| Formula | Symmetry | Theory | Result |
|---|---|---|---|
| triclinic BaSr₂CrF₈ | P-1 | r²SCAN + spin-orbit coupling | magnetocrystalline anisotropy energy per unit volume 0.31 MJ/m³; magnetocrystalline energy 0.38 meV per magnetic atom; anisotropy field B_a 3.3 T; κ (magnetic hardness) 2.65; theoretical maximum energy product 11 kJ/m³; spin contribution to the magnetization 0.24 T |
| monoclinic Sc₆SnSe₃S₂ | C2/m | r²SCAN | volume-specific absorption cross-section σ_abs/V of a small sphere in H₂O (400–700 nm) 26 μm²/μm³; volume-specific absorption cross-section σ_abs/V of a small sphere in H₂O (700–1350 nm) 11 μm²/μm³ |